DFT-r2SCAN gives MgAl5 in P-6m2 a permittivity at 633 nm (ε1) of -56 and a permittivity at 633 nm (ε2) of 18.